## Ir2Nb3Pt [P4/mmm, no. 123]
r2SCAN results
mean atoms-in-molecules (AIM) basin volume for Nb: 12.9 Å3
mean atoms-in-molecules (AIM) basin volume for Ir: 18.8 Å3
mean atoms-in-molecules (AIM) basin volume for Pt: 19.5 Å3

## AuNNi3 [Cmmm, no. 65]
r2SCAN results
closest Ni–N contact distance: 1.87 angstrom
closest Ni–Au contact distance: 2.68 angstrom

## BrClTe [P2_1/c, no. 14]
r2SCAN+rVV10 results
incompressibility: 14 GPa

## NiPd4Ti5 [P4/mmm, no. 123]
r2SCAN results
worst-axis ρ_0λ: 12.8 ×10⁻¹⁶ Ω m²
current spin polarisation P: 4 %

## AsRu5Ta2(100) surface [Pbam, no. 55], 5.4 Å thick layer
PBEsol results
density of states within about 0.2 eV of the Fermi energy: 0.984 states/eV per atom

## Pt2S2SeTe [P2_1/m, no. 11]
LDA results
calculated E_gap: 0.00 eV

## AsBLa2Pd6 [R-3m, no. 166]
r2SCAN results
per-atom electron population of the occupied La(5d) states: 1.9
mean energy of the filled lanthanum 5d states measured from the Fermi level: -2.85 eV
per-atom electron population of the occupied La(4f) states: 0.2
mean energy of the filled lanthanum 4f states measured from the Fermi level: -2.51 eV
per-atom electron population of the occupied Pd(4d) states: 9.2
mean energy of the filled palladium 4d states measured from the Fermi level: -3.32 eV

## P-421m BaS3(100) on P63mc CdS(10-10)
r2SCAN+rVV10 with HSE06 band edges results
ΔE_v (BaS3 relative to CdS): 0.48 eV
ΔE_c (BaS3 relative to CdS): 0.74 eV

## chalcopyrite AgGaS2 [I-42d]
HSE06 results
calculated E_gap: 2.24 eV
measured: band gap 2.7 eV

## N-terminated Ta2N(−12−11) (ε-Fe2N structure) with a Mg(0001) overlayer
r2SCAN+rVV10 results
work of separation W_sep: 2.40 J m⁻²
effective work of adhesion min(W_sep, 2γ_metal): 1.33 J m⁻²
angle of contact: 0 degrees
interfacial spacing d: 1.22 angstrom

## HgMg2SeTe3Zn [Cm, no. 8]
PBEsol results
volume per atom: 30.5 Å³/atom

## AgBO4Zn2 [I-42m, no. 121]
PET-OMat-S (machine-learned potential) results
remark: without LO-TO splitting
ω_max(Γ): 835 cm⁻¹

## IrRu2Ti3 [I4/mmm, no. 139], +1.2% equibiaxial strain in (001)
r2SCAN results
lattice parameter a: 4.403 angstrom
c: 18.28 angstrom
ρ_calc: 10.08 g/cc
⟨d_NN⟩: 2.670 angstrom
shortest Ti–neighbor distance in the first coordination shell: 2.665 angstrom
longest center-to-vertex distance in the Ti coordination polyhedron: 3.114 angstrom

## GaSb/InAs heterostructure, (001) orientation, at the in-plane lattice constant of GaSb
HSE06 + SOC results
ΔE_c (InAs relative to GaSb): -0.881 eV
ΔE_v (GaSb relative to InAs): 0.555 eV
calculated energy gap of GaSb: 0.589 eV
calculated energy gap of InAs: 0.263 eV
measured: the interface of GaSb with InAs: conduction band offset 0.88 eV (in size), valence band offset 0.5 eV (GaSb's edge is the higher)

## La2Pt3Cu [Fmmm]
r2SCAN results
EFG tensor eigenvalue V_zz for Cu: 7.49 ×10²¹ V/m²
EFG asymmetry parameter η at the Cu site: 0.07
absolute value of eQV_zz/h at the copper nucleus: 39.8 MHz
highest Cu NQR frequency: 19.9 MHz

## C26H10F4S4 [P2_1/c, no. 14], at 1 gigapascals
rVV10 results
remark: doubtful
directionally averaged hole effective mass (harmonic mean): 4.167 m0

## CuF6U [P-1, no. 2]
r2SCAN+U shifted to the HSE06 gap results
calculated absorption onset relative to the band gap: 0.01 eV
threshold energy for direct absorption of 10 per micrometer: 2.08 eV
ideal PCE at 0.5 μm absorber thickness (direct transitions only): 19.7 %

## NOSe2Tb3 [C2/m, no. 12], at T = 600 K
r2SCAN results
median heat-carrier speed in the least thermally conductive direction: 1.6 km s⁻¹
median τ_ph (heat carriers, lowest-κ direction): 9.3 ps

## AgAl2Br8 [C2/m, no. 12]
r2SCAN+rVV10 results
shear elastic modulus: 5 GPa
E-modulus: 13 GPa

## YbO(OH) [P21/m]
r2SCAN results
hole effective mass along a: 2.5 m0
m_h* along b: 3.5 m0

## EuLiPS4 [I4_1/acd, no. 142]
HSE06 results
ε_inf: 4.14
index of refraction (n): 2.04
optical birefringence: 0.023
normal-incidence reflectivity from ε_∞: 0.116
electronic polarizability volume: 19.9 Å³ per formula unit

## Cs4CuKO2Te [P4/mmm, no. 123]
PBEsol results
incompressibility: 20 GPa

## Fe2(O2)F5 [Imma]
r2SCAN+U results
hole effective mass along the c axis: 0.17 m0

## FePt6Rh [P4/mmm, no. 123]
r2SCAN results
C11: 397 GPa
C12: 156 GPa
C13: 209 GPa
C33: 337 GPa
C44: 115 GPa
C66: 64.3 GPa